{"formula": "rock-salt YSe", "xc": "PET-MAD-S 1.6 (machine-learned potential)", "unit cell volume (Z = 4) [Å³]": 191.2}
{"formula": "Ta2V3Ga", "sg": "Cmcm", "xc": "r²SCAN", "volume of the conventional unit cell (24 atoms) [Å³]": 358.3}
{"formula": "CaBa3Sr2N2Sb2", "sg": "Fmmm, #69", "xc": "r2SCAN+D3(BJ)-ATM", "unit cell volume [Å³]": 1178, "number of formula units Z": 4}
{"formula": "CuPd5", "sg": "P4/mmm, #123", "xc": "HSE06", "unit cell volume (Z = 1) [Å³]": 87.00, "volume per atom [Å³]": 14.50}
{"formula": "Sn3MgPb2Se6", "sg": "C2/m, #12", "xc": "r²SCAN", "unit-cell volume (24 atoms) [Å³]": 658.7}
{"formula": "ordered Mg2Ge0.5Si0.5O4", "sg": "P3m1, #156", "xc": "r²SCAN", "cell volume V [Å³]": 149.1, "number of atoms in the cell": 14, "volume per atom [Å³]": 10.65}
{"formula": "zincite (ZnO)", "xc": "BEEF-vdW", "cell volume (Z = 2) [Å³]": 50.38, "volume per atom [Å³]": 12.59}
{"formula": "Pd2IrSb2Te", "sg": "Pnma, #62", "xc": "r²SCAN", "cell volume (24 atoms) [Å³]": 496.6, "volume per atom [Å³]": 20.69}